First-principles data

Task: estimate the DFT (r2SCAN) result for orthorhombic Ca<sub>3</sub>Fe<sub>2</sub>Sn<sub>7</sub> intermetallic [No. 65].
Answer: N(E<sub>F</sub>) including spin-orbit coupling 0.52 per eV per atom

Q: What does DFT (r2SCAN) give for Zr6ZnSn2 [P-62m]?
A: The N(E<sub>F</sub>) including spin-orbit coupling is 0.93 per eV per atom.

Task: estimate the DFT (r2SCAN) result for ScHf2Fe9 [R-3m].
Answer: N(E<sub>F</sub>) including spin-orbit coupling 0.46 per eV per atom and cohesive energy including spin-orbit coupling 4.94 eV per atom

Task: estimate the DFT (r2SCAN) result for Ti3AuC [Cmcm].
Answer: N(E<sub>F</sub>) including spin-orbit coupling 0.62 per eV per atom

Task: estimate the DFT (r2SCAN) result for cubic HfCoRuAl intermetallic [No. 216].
Answer: N(E<sub>F</sub>) including spin-orbit coupling 0.02 per eV per atom and cohesive energy including spin-orbit coupling 5.77 eV per atom

Task: estimate the DFT (r2SCAN) result for La8CoRh2Au [P2/m].
Answer: N(E<sub>F</sub>) including spin-orbit coupling 0.77 per eV per atom

Task: estimate the DFT (r2SCAN) result for cubic Bi<sub>4</sub>Ir<sub>6</sub>O<sub>19</sub> (bismuth iridium oxide) [No. 197].
Answer: N(E<sub>F</sub>) including spin-orbit coupling 0.29 per eV per atom

Q: What does DFT (r2SCAN) give for orthorhombic TaCoRuPt intermetallic [No. 47]?
A: The N(E<sub>F</sub>) including spin-orbit coupling is 0.46 per eV per atom and the cohesive energy including spin-orbit coupling is 6.29 eV per atom.

Task: estimate the DFT (r2SCAN) result for tetragonal MgPt<sub>5</sub>Ga intermetallic [No. 123].
Answer: N(E<sub>F</sub>) including spin-orbit coupling 0.73 per eV per atom

Q: What does r2SCAN+rVV10 give for rhombohedral Ba<sub>3</sub>Au<sub>2</sub> intermetallic [No. 166]?
A: The N(E<sub>F</sub>) including spin-orbit coupling is 0.36 per eV per atom.

Q: What does DFT (r2SCAN) give for cubic Nb<sub>6</sub>SnSb (niobium tin antimonide) [No. 200]?
A: The N(E<sub>F</sub>) including spin-orbit coupling is 1.11 per eV per atom.

Task: estimate the DFT (r2SCAN) result for orthorhombic CaCe<sub>2</sub>RhPt<sub>2</sub>Pb<sub>3</sub> [No. 38].
Answer: N(E<sub>F</sub>) including spin-orbit coupling 0.95 per eV per atom

Task: estimate the r2SCAN+rVV10 result for trigonal PtAgBi<sub>2</sub> intermetallic [No. 164].
Answer: N(E<sub>F</sub>) including spin-orbit coupling 0.39 per eV per atom

Task: estimate the DFT (r2SCAN) result for La8RuRh2Pt [P2/m].
Answer: N(E<sub>F</sub>) including spin-orbit coupling 0.84 per eV per atom and cohesive energy including spin-orbit coupling 4.95 eV per atom

Q: What does DFT (r2SCAN) give for tetragonal URh₂B₂C [I4/mmm, #139]?
A: The N(E<sub>F</sub>) including spin-orbit coupling is 0.30 per eV per atom.

Task: estimate the DFT (r2SCAN) result for monoclinic YSn<sub>3</sub>S<sub>6</sub> (yttrium tin sulfide) [No. 11].
Answer: N(E<sub>F</sub>) including spin-orbit coupling 0.28 per eV per atom